Computed values

r²SCAN gives Sn<sub>2</sub>SiGe<sub>3</sub> (Cm, no. 8) a cell volume V (12 atoms) of 313.1 Å³ and a volume per atom of 26.09 Å³. r²SCAN gives CaNiGe<sub>3</sub> (I4mm, no. 107) a unit cell volume (Z = 2) of 180.5 Å³. PET-MAD-S 1.6+D3(BJ) (machine-learned potential) gives RaCa<sub>2</sub>As<sub>2</sub> (P-3m1, no. 164) a unit cell volume (Z = 1) of 169.4 Å³. r²SCAN gives YRuVO<sub>6</sub> (C2, no. 5) a unit cell volume (Z = 2) of 213.1 Å³. Stillinger-Weber (force field) predicts that Cd<sub>2</sub>ZnTe<sub>3</sub> (Imm2, no. 44) has a unit-cell volume (Z = 2) of 383.9 Å³. r²SCAN gives RhCo<sub>6</sub>Pt (P-6m2, no. 187) a cell volume of 94.58 Å³ and a number of formula units Z of 1. PW91 gives tetragonal BaTiO3 (P4mm) a unit cell volume (Z = 1) of 66.36 Å³. Stillinger-Weber (force field) gives ordered Hg<sub>0.25</sub>Zn<sub>0.75</sub>Te<sub>0.5</sub>S<sub>0.5</sub> (Cm, no. 8) a unit cell volume (16 atoms) of 404.3 Å³ and a volume per atom of 25.27 Å³. r²SCAN predicts that ordered Mg<sub>0.5</sub>Zn<sub>0.5</sub>Se (P-4m2, no. 115) has a unit cell volume (4 atoms) of 97.72 Å³. SevenNet-l3i5 (machine-learned potential) gives In2GaAlAs4 (Pm) a volume of the conventional unit cell of 213.2 Å³, a number of formula units Z of 1 and a volume per atom of 26.65 Å³. MACE-MPA-0 (machine-learned potential) predicts that Au<sub>3</sub>TaS<sub>2</sub>Te<sub>2</sub> (Cmm2, no. 35) has a unit cell volume of 455.0 Å³ and a number of atoms in the cell of 16. GGA-PBEsol predicts that K2CuTlF6 (Fm-3m) has a volume of the unit cell of 636.7 Å³ and a number of formula units Z of 4. r2SCANh predicts that Na<sub>2</sub>BaSr<sub>6</sub>Si<sub>2</sub>S<sub>7</sub> (P2<sub>1</sub>/m, no. 11) has a volume of the unit cell of 1981 Å³, a number of formula units Z of 4 and a volume per atom of 27.51 Å³. r²SCAN gives MgBeSiO4 (Pc) a volume of the conventional unit cell (Z = 2) of 145.0 Å³. rSCAN predicts that hexagonal TiB<sub>2</sub> has a cell volume of 25.53 Å³ and a number of atoms in the cell of 3. r²SCAN predicts that Si<sub>4</sub>Ge<sub>7</sub>C<sub>5</sub> (Pm, no. 6) has a volume of the unit cell (Z = 1) of 252.9 Å³. GGA-PBEsol gives AgCuGa<sub>2</sub>O<sub>4</sub> (P-6m2, no. 187) a unit cell volume (Z = 1) of 91.33 Å³. r2SCAN+U predicts that Cr<sub>2</sub>O(SO<sub>4</sub>)<sub>2</sub> (C2/c, no. 15) has a unit cell volume of 602.2 Å³, a number of atoms in the cell of 52 and a volume per atom of 11.58 Å³. MACE-MPA-0 (machine-learned potential) predicts that Ca<sub>2</sub>AgAuAs<sub>2</sub> (P-6m2, no. 187) has a unit cell volume (6 atoms) of 136.2 Å³ and a volume per atom of 22.70 Å³. GGA-PBEsol gives MnAl<sub>3</sub> (P4<sub>2</sub>/mnm, no. 136) a unit cell volume of 254.0 Å³ and a number of formula units Z of 4. r²SCAN predicts that BaPbSn<sub>2</sub>O<sub>6</sub> (P4/mmm, no. 123) has a cell volume (Z = 1) of 138.7 Å³ and a volume per atom of 13.87 Å³. GGA-PBEsol predicts that Hf<sub>2</sub>N (Pnnm, no. 58) has a conventional cell volume (Z = 2) of 90.21 Å³ and a volume per atom of 15.04 Å³. HSE gives Ba(N3)F (P4/nmm) a cell volume (10 atoms) of 169.0 Å³. BEEF-vdW gives CeCuOSe (P4/nmm, no. 129) a unit cell volume of 144.8 Å³ and a number of formula units Z of 2. r2SCAN-L predicts that Pt<sub>5</sub>Ga (P-62m, no. 189) has a unit cell volume of 93.22 Å³ and a number of formula units Z of 1. r2SCANh predicts that NaAg<sub>16</sub>Cu<sub>7</sub>P<sub>8</sub>S<sub>32</sub> (I-4, no. 82) has a unit-cell volume (Z = 2) of 2596 Å³. LDA predicts that Mg<sub>6</sub>ZnGa (Pm-3, no. 200) has a unit cell volume (8 atoms) of 153.2 Å³. HSEsol predicts that CaZnO<sub>2</sub> (R-3m, no. 166) has a unit-cell volume (hexagonal axes) of 187.2 Å³ and a number of formula units Z of 3. r²SCAN gives vacancy-ordered double perovskite Cs<sub>2</sub>WCl<sub>6</sub> (Fm-3m, no. 225) a unit cell volume (Z = 4) of 1120 Å³. GGA-PBE gives Pb<sub>2</sub>SbCl (P4/mmm, no. 123) a cell volume V (4 atoms) of 130.0 Å³. r²SCAN gives KHTeOF4 (P21) a unit cell volume of 246.7 Å³ and a number of formula units Z of 2. r2SCAN+rVV10 gives Y2GaTe (P63/mmc) a cell volume of 223.3 Å³ and a number of atoms in the cell of 8.